DFT (r2SCAN) gives the 121Sb Mössbauer spectrum of Ti4Ni15Sb [P4/mmm] an isomer shift (IS) at the Sb site relative to InSb of 3.11 mm/s, an eQV_zz(Sb) of -1.81 mm/s, a Vzz(Sb) of 4.14 ×10²¹ V/m² and a Sb quadrupolar asymmetry parameter ηQ of 0.00.
r2SCAN+rVV10 predicts that the Mössbauer signal from 121Sb nuclei in La5Sb2NSe [P4/mmm] has an isomer shift (IS) at the Sb site relative to InSb of 1.51 mm/s, an eQV_zz(Sb) of 0.17 mm/s, a Vzz(Sb) of -0.39 ×10²¹ V/m² and a Sb quadrupolar asymmetry parameter ηQ of 0.00.
r2SCAN+rVV10 predicts that the Mössbauer signal from 121Sb nuclei in (ClO2)SbF6 [P2/c] has an isomer shift (IS) at the Sb site relative to InSb of 9.97 mm/s, an eQV_zz(Sb) of 1.24 mm/s, a Vzz(Sb) of -2.83 ×10²¹ V/m² and a Sb quadrupolar asymmetry parameter ηQ of 0.01.
DFT (r2SCAN) gives the Mössbauer signal from 121Sb nuclei in Pd7InBi2Sb2 [C2/m] an isomer shift (IS) at the Sb site relative to InSb of -0.15 mm/s, an eQV_zz(Sb) of 6.62 mm/s, a Vzz(Sb) of -15.1 ×10²¹ V/m² and a Sb quadrupolar asymmetry parameter ηQ of 0.03.
r2SCAN+rVV10 predicts that the Mössbauer signal from 121Sb nuclei in Y6CoSb2 [P-62m] has an isomer shift (IS) at the Sb site relative to InSb of 1.75 mm/s, an eQV_zz(Sb) of 1.15 mm/s, a Vzz(Sb) of -2.62 ×10²¹ V/m² and a Sb quadrupolar asymmetry parameter ηQ of 0.00.
r2SCAN+rVV10 gives the 121Sb Mössbauer spectrum of CsMgSbS3 [P21/m] an isomer shift (IS) at the Sb site relative to InSb of -6.96 mm/s, an eQV_zz(Sb) of 9.55 mm/s, a Vzz(Sb) of -21.8 ×10²¹ V/m² and a Sb quadrupolar asymmetry parameter ηQ of 0.05.
DFT (r2SCAN) predicts that the Mössbauer signal from 121Sb nuclei in Sc2SbS [Pnma] has an isomer shift (IS) at the Sb site relative to InSb of 1.64 mm/s, an eQV_zz(Sb) of -0.59 mm/s, a Vzz(Sb) of 1.36 ×10²¹ V/m² and a Sb quadrupolar asymmetry parameter ηQ of 0.73.
r2SCAN+rVV10 predicts that the 121Sb Mössbauer spectrum of TlHgSbCl6 [P-31c] has an isomer shift (IS) at the Sb site relative to InSb of -10.82 mm/s, an eQV_zz(Sb) of -0.19 mm/s, a Vzz(Sb) of 0.44 ×10²¹ V/m² and a Sb quadrupolar asymmetry parameter ηQ of 0.00.
DFT (r2SCAN) gives the Mössbauer signal from 121Sb nuclei in VSb(SeO3)4 [P21/c] an isomer shift (IS) at the Sb site relative to InSb of 8.07 mm/s, an eQV_zz(Sb) of 2.22 mm/s, a Vzz(Sb) of -5.07 ×10²¹ V/m² and a Sb quadrupolar asymmetry parameter ηQ of 0.30.
DFT (r2SCAN) predicts that the Mössbauer signal from 121Sb nuclei in Mn2VSbO6 [P21/c] has an isomer shift (IS) at the Sb site relative to InSb of 7.73 mm/s, an eQV_zz(Sb) of 0.74 mm/s, a Vzz(Sb) of -1.69 ×10²¹ V/m² and a Sb quadrupolar asymmetry parameter ηQ of 0.87.
DFT (r2SCAN) gives the Mössbauer signal from 121Sb nuclei in ullmannite-type IrSbS an isomer shift (IS) at the Sb site relative to InSb of 0.38 mm/s, an eQV_zz(Sb) of -18.68 mm/s, a Vzz(Sb) of 42.6 ×10²¹ V/m² and a Sb quadrupolar asymmetry parameter ηQ of 0.00.
DFT (r2SCAN) gives the Mössbauer signal from 121Sb nuclei in MgPd6Sb [P4/mmm] an isomer shift (IS) at the Sb site relative to InSb of 0.44 mm/s, an eQV_zz(Sb) of -0.31 mm/s, a Vzz(Sb) of 0.70 ×10²¹ V/m² and a Sb quadrupolar asymmetry parameter ηQ of 0.00.